Calculated properties

Compound; Space group; Method; Result
BiZnVO5; P21/c; r2SCAN; "V–O nearest-neighbor distance 1.69 Å; Zn–O nearest-neighbor distance 1.99 Å; Bi–O nearest-neighbor distance 2.15 Å"
C₁₅H₁₄F₂N₂O; P2₁2₁2; r2SCAN+rVV10; "H–N nearest-neighbor distance 1.02 Å; C–H nearest-neighbor distance 1.08 Å; C–O nearest-neighbor distance 1.25 Å; C–F nearest-neighbor distance 1.35 Å; minimum C–C interatomic distance 1.38 Å"
CaZrRuO₆; P3̄1c; r2SCAN; "Ru–O nearest-neighbor distance 1.92 Å; Zr–O nearest-neighbor distance 2.09 Å; Ca–O nearest-neighbor distance 2.37 Å"
Rb₃Mg₂CdF₉; P3̄m1; r2SCAN; "Mg–F nearest-neighbor distance 2.00 Å; Cd–F nearest-neighbor distance 2.22 Å; Rb–F nearest-neighbor distance 2.92 Å"